Simulation summary

| compound | symmetry | system | method | result |
|---|---|---|---|---|
| Li2CrUS4 | P2/m | - | r²SCAN | magnitude of ms(Cr) with SOC 3.39 Bohr magnetons; magnitude of ms(U) with SOC 1.93 Bohr magnetons; total spin moment M_spin with spin–orbit coupling (SOC) 5.90 μB per formula unit |
| Ba8PdAu2 | C2/m | - | r²SCAN | atomic volume 49 Å^3/atom |
| La2Ga2In2O | I4/mmm | - | HSE | bulk modulus K 41 GPa |
| ZrSiS (zirconium silicon sulfide) | P4/nmm | - | vdW-DF-cx | speed of sound for longitudinal waves 7.33 km/s; transverse speed of sound 4.40 km/s; Debye temperature 565 K |
| HfZr2Sb2 | P4/mbm | - | r²SCAN | Im ε_inter at ħω = 0.5 eV 54; Im ε_inter at ħω = 0.75 eV 46; Im ε_inter at ħω = 1 eV 36; Im ε_inter at ħω = 1.25 eV 32; Im ε_inter at ħω = 1.5 eV 26; Im ε_inter at ħω = 2 eV 18 |
| Ta4Mo3Pt | Pmmm | - | r²SCAN | elastic constant C11 401 GPa; elastic constant C12 169 GPa; elastic constant C13 170 GPa; elastic constant C22 371 GPa; elastic constant C23 199 GPa; elastic constant C33 372 GPa |
| Hf3PO | Cmcm | - | r²SCAN | formation energy -1.7 eV atom⁻¹ |
| (110)-oriented Ba7B4S13 surface | C2/c | terminated by half a layer of Ba2S2 over S | r²SCAN+rVV10 | occupied surface-state energy relative to the VBM 0.84 eV; directionally averaged tensile surface stress -0.1 N/m |
| CsTlNbBr6 | C2/c | - | r²SCAN+rVV10 | Nv at 300 K 1e+20 per cm³; E(VB) − E(VB−1) in the spin channel of the valence-band maximum 0.00 eV; splitting between the highest spin-up and highest spin-down valence states 1.54 eV |
| La2CuS4 | P2_1/c | - | r²SCAN with spin–orbit coupling | intrinsic σ/τ at 900 K 0.00011 ×10¹⁸ per Ω m s |
| HfTa2Ga2 | P4/mbm | - | r²SCAN | free-carrier plasma frequency 4.34 eV; rms Fermi velocity ⟨v_F²⟩^(1/2) 4.93 ×10⁵ m/s; ρλ 13.4 ×10⁻¹⁶ Ω m²; minimum plasma frequency 3.28 eV; maximum Drude plasma frequency 5.91 eV; ρλ along the most favorable axis 7.36 ×10⁻¹⁶ Ω m² |
| chalcopyrite cadmium tin diphosphide | - | Fe dopant on a Sn site (Fe_Sn), at the defect's most favorable μ limit | r²SCAN+rVV10 with HSE06 band edges | formation energy with the Fermi level at midgap 1.92 eV |